Within GGA-PBEsol, monoclinic Sn<sub>2</sub>Si<sub>4</sub>C<sub>3</sub>Ge<sub>3</sub> (Cm, No. 8) is found to have a volume of the unit cell (Z = 2) of 406.7 Å³ and a volume per atom of 16.95 Å³. Within SevenNet-l3i5 (machine-learned potential), cubic AlCo<sub>2</sub>W (Fm-3m, No. 225) is found to have a unit cell volume of 204.5 Å³ and a number of formula units Z of 4. Within r2SCAN-L, hexagonal CuHfSi (P6<sub>3</sub>/mmc, No. 194) is found to have a conventional cell volume of 91.80 Å³, a number of formula units Z of 2 and a volume per atom of 15.30 Å³. Within r2SCAN+D3(BJ), Na2TlPO4 (I-42m) is found to have a volume of the unit cell of 227.1 Å³, a number of atoms in the cell of 16 and a volume per atom of 14.20 Å³. Within r2SCAN+rVV10, triclinic Bi<sub>25</sub>O<sub>38</sub> (P1, No. 1) is found to have a unit cell volume of 1065 Å³ and a number of formula units Z of 1. rhombohedral Al<sub>3</sub>GaO<sub>6</sub> (R3, No. 146) was studied in r2SCAN+rVV10, where its volume of the unit cell (hexagonal axes) equals 261.9 Å³ and its number of atoms in the cell equals 30. Within r²SCAN, orthorhombic TeSeO<sub>4</sub> (Ima2, No. 46) is found to have a volume of the conventional unit cell (24 atoms) of 377.8 Å³. Within HSE, tetragonal VZr<sub>8</sub> (I4/mmm, No. 139) (remark: not the ground state; doubtful) is found to have a volume of the unit cell (Z = 2) of 396.0 Å³. monoclinic CuBaTe<sub>2</sub> (P2<sub>1</sub>/c, No. 14) was studied in r2SCANh, where its unit cell volume equals 488.0 Å³, its number of formula units Z equals 4 and its volume per atom equals 30.50 Å³. CuPt-ordered InGaAs2 (R3m) was studied in GGA-PBEsol, where its unit cell volume (hexagonal axes, 12 atoms) equals 306.4 Å³. Ti7W6O30 (P3) was studied in GGA-PBEsol, where its unit cell volume (Z = 1) equals 531.0 Å³. CaZn2 (Imma) was studied in BEEF-vdW, where its volume of the conventional unit cell (12 atoms) equals 263.6 Å³ and its volume per atom equals 21.97 Å³. monoclinic AlPt<sub>2</sub>Pd<sub>4</sub>La<sub>2</sub> (C2/m, No. 12) was studied in CHGNet 0.3.0 (machine-learned potential), where its volume of the unit cell equals 349.5 Å³ and its number of atoms in the cell equals 18. Within r2SCAN+rVV10, hexagonal CuKP (P6<sub>3</sub>/mmc, No. 194) is found to have a volume of the conventional unit cell of 133.2 Å³ and a number of atoms in the cell of 6. Within r²SCAN, tetragonal Sc<sub>2</sub>AlN<sub>3</sub> (I4/mmm, No. 139) is found to have a volume of the unit cell (Z = 2) of 126.6 Å³. monoclinic Bi<sub>2</sub>AgS<sub>3</sub>F (P2<sub>1</sub>/m, No. 11) was studied in r²SCAN, where its unit cell volume (Z = 2) equals 304.9 Å³ and its volume per atom equals 21.78 Å³.